First-principles data

Al2 Ca2 Hf2 O9 [No. 60], erbium substitutional on calcium (Er_Ca)
functional: r²SCAN with HSE06 band edges
remark: 4f levels left out
charge-state transition level (+/0) referenced to the VBM: 6.00 eV
charge-state transition level (+/0) under the CBM: 0.84 eV
charge-state transition level (0/-) referenced to the VBM: 6.06 eV
charge-state transition level (0/-) under the CBM: 0.79 eV

rutile SnO2, gallium substitutional on tin next to a zinc substitutional on tin (Ga_Sn–Zn_Sn)
functional: PBE0
remark: the host may rearrange around Ga_Sn–Zn_Sn(-1)
charge-state transition level (-/2-) referenced to the VBM: 2.04 eV

ordered CdTe0.875Se0.125 [No. 216], hydrogen interstitial (H_i)
functional: HSE06
remark: further charges may be stable
charge-state transition level (+/-) referenced to the VBM: 1.30 eV
charge-state transition level (+/-) under the CBM: 0.10 eV

As2 O6 S1 [No. 18], fluorine substitutional on oxygen (F_O), Wyckoff site 4c, atomic coordinates 0.09, 0.24, 0.87
functional: DD-RSH-CAM
remark: further charges may be stable
charge-state transition level (+/0) referenced to the VBM: 3.96 eV
charge-state transition level (+/0) under the CBM: 3.49 eV
charge-state transition level (0/-) referenced to the VBM: 4.37 eV
charge-state transition level (0/-) under the CBM: 3.08 eV

ordered Ga0.5Al0.5N [No. 156], nitrogen self-interstitial (N_i)
functional: HSE06
charge-state transition level (2+/+) referenced to the VBM: 0.21 eV
charge-state transition level (2+/+) under the CBM: 4.00 eV
charge-state transition level (+/0) referenced to the VBM: 2.04 eV
charge-state transition level (+/0) under the CBM: 2.18 eV
charge-state transition level (0/-) referenced to the VBM: 2.48 eV
charge-state transition level (0/-) under the CBM: 1.73 eV

GeSb2Te4 [R3m], F on Te's site, site 3a at 0 0 0.44
functional: r²SCAN+rVV10 with HSE06 band edges
remark: further charges may be stable
charge-state transition level (+/-) referenced to the VBM: 0.06 eV
charge-state transition level (+/-) under the CBM: 0.34 eV

ordered Cd0.2Zn0.8O [No. 119], indium substitutional on cadmium (In_Cd)
functional: r²SCAN with HSE06 band edges
charge-state transition level (+/0) referenced to the VBM: 1.86 eV
charge-state transition level (+/0) under the CBM: 0.02 eV

amorphous O-Sr-Ti (20 at.% Sr and 20 at.% Ti, balance O), nitrogen interstitial (N_i), site-to-site average
functional: HSE06
remark: this method failed its lab check; a learned potential made the glass
charge-state transition level (2-/3-) referenced to the VBM: 2.88 eV
charge-state transition level (2-/3-) under the CBM: 1.93 eV
charge-state transition level (+/-) referenced to the VBM: 2.60 eV
charge-state transition level (+/-) under the CBM: 2.20 eV
charge-state transition level (-/3-) referenced to the VBM: 3.31 eV
charge-state transition level (-/3-) under the CBM: 1.49 eV